rhombohedral Sb2Se2S [R3m, No. 160]; r2SCAN+rVV10; gap slope with pressure -114 meV/GPa; theoretical gap slope with log volume 3.66 eV; theoretical least direct gap slope with log volume 3.66 eV; hydrostatic bulk modulus 32.2 GPa
paraelectric SbSI, at 300 K; r2SCAN+rVV10; lattice thermal conductivity (a) 0.51 W/(m K); lattice thermal conductivity (b) 3.4 W/(m K); lattice thermal conductivity (c) 0.61 W/(m K)